## fergusonite LuTaO4(110) surface (C2/c, monoclinic), terminated by LuO over O
r2SCAN meta-GGA results
unoccupied surface-state position below the conduction band edge: 0.14 eV
mean of the two principal surface stresses (tension positive): 1.4 N/m

## hexagonal Nd3NiGaS7(10-10) surface (P63, hexagonal), terminated by half a layer of Ni over 2 S
r2SCAN meta-GGA results
remark: 4f levels left out
unoccupied surface-state position below the conduction band edge: 0.53 eV
mean of the two principal surface stresses (tension positive): -0.3 N/m